First-principles data

HISS+SOC gives K2Li4PSb (Pmm2) a unit cell volume of 196.7 Å³, a number of formula units Z of 1 and a volume per atom of 24.59 Å³.
HSE12 gives Mg$_2$SnSiAs$_4$ (I$\bar{4}$, no. 82) a volume of the conventional unit cell (16 atoms) of 403.1 Å³ and a volume per atom of 25.19 Å³.
PET-MAD-S 1.6 (machine-learned potential) gives BaLaS$_2$F (P4/nmm, no. 129) a cell volume V (10 atoms) of 260.3 Å³.
r2SCAN+U predicts that CoMnF$_4$ (P2, no. 3) has a volume of the conventional unit cell (Z = 3) of 217.3 Å³.
r2SCAN gives Cu3Ga (Imm2) a cell volume V of 97.68 Å³, a number of atoms in the cell of 8 and a volume per atom of 12.21 Å³.
PET-OMAD-S (machine-learned potential) gives In$_4$AlP$_5$ (Imm2, no. 44) a conventional cell volume of 485.9 Å³ and a number of formula units Z of 2.
PET-OMAD-S (machine-learned potential) predicts that SbTe (Fm-3m) has a unit cell volume (8 atoms) of 240.8 Å³.
r2SCAN predicts that KCaV$_3$O$_9$ (P$\bar{6}$c2, no. 188) has a volume of the conventional unit cell of 486.4 Å³, a number of formula units Z of 2 and a volume per atom of 17.37 Å³.
r2SCAN gives copper selenophosphate (Pmn2$_1$, no. 31) a volume of the unit cell (16 atoms) of 326.4 Å³.
LDA gives ScZr$_2$Fe (Cmcm, no. 63) a unit cell volume (16 atoms) of 298.2 Å³.
r2SCAN+rVV10 predicts that PtAl$_4$Ga (P4/mmm, no. 123) has a cell volume (6 atoms) of 105.1 Å³ and a volume per atom of 17.51 Å³.
HSE06 predicts that LuO$_2$H (R$\bar{3}$m, no. 166) has a cell volume V (hexagonal axes) of 138.2 Å³ and a number of formula units Z of 3.